Computed values

Crystal, Space group, Method, Result
IrSi (iridium monosilicide), "P213, no. 198", r²SCAN, volume of the conventional unit cell 106.5 Å³; number of atoms in the cell 8; volume per atom 13.31 Å³
TiTaWRu3, P3m1, r²SCAN, volume of the conventional unit cell 90.11 Å³; number of atoms in the cell 6; volume per atom 15.02 Å³
BaPd2CS, P4mm, PET-MAD-S 1.6 (machine-learned potential), volume of the conventional unit cell (Z = 1) 94.07 Å³
YAl7N8, "Cm, no. 8", HSE, volume of the conventional unit cell 359.7 Å³; number of formula units Z 2
Cs2AlF5 (dicesium pentafluoroaluminate), "P4/mmm, no. 123", r²SCAN, volume of the conventional unit cell 166.7 Å³; number of formula units Z 1
Sn, Fm-3m, GFN1-xTB (tight binding), volume of the conventional unit cell 80.47 Å³; number of atoms in the cell 4
ZrCoAs, "P42/mmc, no. 131", SevenNet-0 (machine-learned potential), volume of the conventional unit cell 103.8 Å³; number of formula units Z 2
K2WO4, C2/m, r2SCAN0, volume of the conventional unit cell 507.4 Å³; number of atoms in the cell 28
Sn6AsTe3S2, C2/m, r²SCAN, volume of the conventional unit cell (Z = 2) 670.7 Å³; volume per atom 27.95 Å³
UCo4Pb, "F-43m, no. 216", LDA, volume of the conventional unit cell 322.4 Å³; number of atoms in the cell 24; volume per atom 13.43 Å³
NiPdPtGa, "F-43m, no. 216", r²SCAN, volume of the conventional unit cell 217.6 Å³; number of formula units Z 4
NdPdSb2, "P4/nmm, no. 129", r²SCAN, volume of the conventional unit cell 199.6 Å³; number of formula units Z 2
Sc2SbSe, "R-3m, no. 166", SOGGA, volume of the conventional unit cell (hexagonal axes) 261.3 Å³; number of atoms in the cell 12
ordered Mg0.75Zn0.25Se, "Pmn21, no. 31", r2SCAN+rVV10, volume of the conventional unit cell 402.2 Å³; number of atoms in the cell 16; volume per atom 25.14 Å³
ScTaO3F2, "Pc, no. 7", r²SCAN, volume of the conventional unit cell (14 atoms) 182.0 Å³
YCu3AgZn2, "Fmm2, no. 42", GGA-PBEsol, volume of the conventional unit cell (Z = 4) 420.9 Å³
naquite (iron monosilicide), -, GGA-PBEsol, volume of the conventional unit cell (Z = 4) 85.53 Å³
HfS2, P21/c, PET-OMAD-S (machine-learned potential), volume of the conventional unit cell 232.6 Å³; number of atoms in the cell 12; volume per atom 19.38 Å³
Cu3Ag, Pmm2, WC, volume of the conventional unit cell (Z = 1) 51.52 Å³
La2AgCu, Amm2, LDA, volume of the conventional unit cell (Z = 2) 197.0 Å³
Ni3Al, P-3m1, SevenNet-0 (machine-learned potential), volume of the conventional unit cell (Z = 1) 46.83 Å³
CdHg3Te4, "I-42m, no. 121", LDA, volume of the conventional unit cell 535.7 Å³; number of formula units Z 2
Y3AuZn2, P4/mmm, GGA-PBEsol, volume of the conventional unit cell 131.2 Å³; number of atoms in the cell 6
indium(II) telluride-I, -, GGA-PBE, volume of the conventional unit cell (Z = 8) 542.5 Å³; volume per atom 33.91 Å³